Computed values

r2SCAN gives SmPS4 in I41/acd, tetragonal a vibrational free energy (50 K) of 46 meV/atom, a vibrational free energy (100 K) of 43 meV/atom, a vibrational free energy (200 K) of 27 meV/atom, a vibrational free energy (298 K) of 2 meV/atom, a vibrational free energy (600 K) of -114 meV/atom and a vibrational free energy (1000 K) of -325 meV/atom.
r2SCAN+rVV10 predicts that C6H8KN5O2 in C2/c, monoclinic has a vibrational free energy (50 K) of 194 meV/atom, a vibrational free energy (100 K) of 192 meV/atom, a vibrational free energy (200 K) of 185 meV/atom, a vibrational free energy (298 K) of 174 meV/atom, a vibrational free energy (600 K) of 120 meV/atom and a vibrational free energy (1000 K) of 9 meV/atom.